Calculations on Li2SnGeS4 (space group Cm) with DFT (PBEsol) yield a conventional cell volume of 326.0 Å³ and a number of formula units Z of 2.

With DFT (PBEsol), we obtain for tetragonal hafnium nitride bromide (space group P4/nmm) a conventional cell volume (Z = 2) of 116.2 Å³.

With r2SCANh, we obtain for monoclinic NiCrTiS₄ (space group Cm) a conventional cell volume of 234.1 Å³, a number of formula units Z of 2 and a volume per atom of 16.72 Å³.

Calculations on BaMgSn3 (space group I4mm) with r2SCAN meta-GGA yield a conventional cell volume of 311.2 Å³, a number of formula units Z of 2 and a volume per atom of 31.12 Å³.

With DFT (PBEsol), we obtain for tetragonal CaPt₂Zn₄ (space group P4₂/mnm) a conventional cell volume of 233.0 Å³, a number of formula units Z of 2 and a volume per atom of 16.64 Å³.

Calculations on tetragonal CoNiGeSi (space group P4mm) with PET-OMat-S (machine-learned potential) yield a conventional cell volume of 49.05 Å³, a number of formula units Z of 1 and a volume per atom of 12.26 Å³.

Calculations on orthorhombic CuS₂TaO₇ (space group Cmcm) with rev-vdW-DF2 yield a conventional cell volume of 578.1 Å³ and a number of atoms in the cell of 44.

With DFT (PBEsol), we obtain for tetragonal Zr₅GaSn₂ (space group I4/mcm) a conventional cell volume (32 atoms) of 669.7 Å³ and a volume per atom of 20.93 Å³.

Calculations on trigonal VSi₂B₂O₈ (space group P3̄) with r2SCAN+U yield a conventional cell volume of 127.4 Å³ and a number of formula units Z of 1.

With HSE06 hybrid DFT, we obtain for orthorhombic La₃YBi₄ (space group Cmmm) a conventional cell volume of 563.1 Å³ and a number of formula units Z of 2.

With r2SCAN meta-GGA, we obtain for monoclinic Cu₄CoSi₂S₇ (space group C2) (remark: not the ground state) a conventional cell volume (Z = 2) of 489.5 Å³.

Calculations on Ca2H3Br (space group P-3m1) with BEEF-vdW yield a conventional cell volume (Z = 1) of 94.23 Å³ and a volume per atom of 15.70 Å³.

Calculations on hexagonal MoRuSi (space group P6̄2m) with PET-OMat-S (machine-learned potential) yield a conventional cell volume of 127.3 Å³ and a number of atoms in the cell of 9.

With HSE06 hybrid DFT, we obtain for cubic CaPb₇Ti₈O₂₄ (space group Pm3̄m) a conventional cell volume (Z = 1) of 479.2 Å³.

Calculations on rhombohedral AlCu (space group R3̄m) with DFT (PBEsol) yield a conventional cell volume (hexagonal axes) of 79.94 Å³ and a number of atoms in the cell of 6.

Calculations on rhombohedral GaAl₃BP₅ (space group R3m) with GFN1-xTB (tight binding) yield a conventional cell volume (hexagonal axes) of 593.2 Å³ and a number of formula units Z of 3.

With DFT (PBEsol), we obtain for MnIn (space group Pm-3m) (remark: not the ground state) a conventional cell volume (Z = 1) of 33.46 Å³.

With DFT (PBE), we obtain for trigonal RuCo₅ (space group P3̄m1) a conventional cell volume (Z = 2) of 138.0 Å³.

With PET-MAD-S 1.6 (machine-learned potential), we obtain for orthorhombic Ta₂NbSi₆ (space group C222) a conventional cell volume (Z = 2) of 257.8 Å³.

Calculations on monoclinic BST50 (space group Pm) with rigid-ion Morse (force field) (remark: doubtful) yield a conventional cell volume of 124.5 Å³, a number of atoms in the cell of 10 and a volume per atom of 12.45 Å³.

Calculations on RbCu2VS4 (space group Ama2) with r2SCAN meta-GGA yield a conventional cell volume of 734.4 Å³ and a number of formula units Z of 4.

Calculations on rhombohedral lanthanum scandate (space group R3c) with r2SCAN meta-GGA yield a conventional cell volume (hexagonal axes, Z = 6) of 400.2 Å³.

Calculations on low quartz (silica) with rigid-ion Morse (force field) yield a conventional cell volume of 114.1 Å³, a number of atoms in the cell of 9 and a volume per atom of 12.68 Å³.

Calculations on tetragonal K₃Re₂OBr₁₀ (space group I4/mmm) with DFT (PBEsol) yield a conventional cell volume (Z = 2) of 962.6 Å³ and a volume per atom of 30.08 Å³.

With SevenNet-0+D3(BJ) (machine-learned potential), we obtain for C5H7F2N5 (space group Pnma) a conventional cell volume (76 atoms) of 673.8 Å³.

With bond-order (force field), we obtain for orthorhombic CdZnTe₂ (space group Fdd2) a conventional cell volume of 976.8 Å³, a number of atoms in the cell of 32 and a volume per atom of 30.52 Å³.

With r2SCAN+rVV10, we obtain for Hg3I (space group Fdd2) a conventional cell volume (Z = 8) of 998.7 Å³.

Calculations on WMoSSe3 (space group Pm) with r2SCAN+D3(BJ) yield a conventional cell volume of 238.4 Å³, a number of formula units Z of 2 and a volume per atom of 19.87 Å³.

With r2SCAN+rVV10, we obtain for P2S7 (space group P21/c) a conventional cell volume of 882.7 Å³ and a number of formula units Z of 4.

Calculations on monoclinic MgCr₂F₁₀ (space group C2) with PBE+U yield a conventional cell volume of 352.3 Å³, a number of atoms in the cell of 26 and a volume per atom of 13.55 Å³.

Calculations on KV2Te3 (space group P21/m) with r2SCAN+rVV10 yield a conventional cell volume (12 atoms) of 347.8 Å³.

With HSE06 hybrid DFT, we obtain for B8 barium oxide a conventional cell volume (4 atoms) of 81.69 Å³ and a volume per atom of 20.42 Å³.